DFT results

compound & symmetry & theory & result \\
\hline
Pd2PtCo5 & Cmmm & PBEsol+DMFT & Sommerfeld coefficient γ 292.80 mJ/(mol K²) \\
TaTiW4 & C2/m & PBEsol+DMFT & Sommerfeld coefficient γ 9.498 mJ/(mol K²) \\
Cs2Ce3S6 & C2/m & r²SCAN+rVV10 & energy above the convex hull 10 meV atom⁻¹; cohesive energy (E_coh) 5.12 eV per atom; density of states at the Fermi energy 1.26 per eV per atom; bare Sommerfeld coefficient 32.7 mJ/(mol K²); ρ 3.98 g/cm3 \\
TiNi5Al2 & I4/mmm & r²SCAN & energy above the convex hull 43 meV atom⁻¹; cohesive energy (E_coh) 4.92 eV per atom; density of states at the Fermi energy 0.34 per eV per atom; bare Sommerfeld coefficient 6.48 mJ/(mol K²); ρ 7.07 g/cm3 \\
Zr2W3TiC6 & P4mm & PBEsol+DMFT & Sommerfeld coefficient γ 10.34 mJ/(mol K²) \\
Ca8Bi5P & I-4 & r²SCAN+rVV10 & energy above the convex hull 35 meV atom⁻¹; cohesive energy (E_coh) 3.49 eV per atom; density of states at the Fermi energy 0.60 per eV per atom; bare Sommerfeld coefficient 19.9 mJ/(mol K²); ρ 5.50 g/cm3; DFT+SOC formation energy -1.071 eV per atom \\
V12RuGa3 & Pmmm & r²SCAN & energy above the convex hull 32 meV atom⁻¹; cohesive energy (E_coh) 4.69 eV per atom; density of states at the Fermi energy 1.12 per eV per atom; bare Sommerfeld coefficient 42.1 mJ/(mol K²); ρ 7.14 g/cm3 \\
MgZrFe4 & F-43m & PBEsol+DMFT & Sommerfeld coefficient γ 102.42 mJ/(mol K²) \\